| compound | space group | theory | Curie–Weiss θ [K] |
|---|---|---|---|
| CoO12Re2Sr4 | R-3m | r²SCAN+U | -3.1 |
| Br9Cs3HgMn2 | R3m | r²SCAN+U+rVV10 | -63 |
| GaIrO6Y | P-31c | DFT-r2SCAN | -356 |
| Gd3AgO6 | P-1 | DFT-r2SCAN | -20 |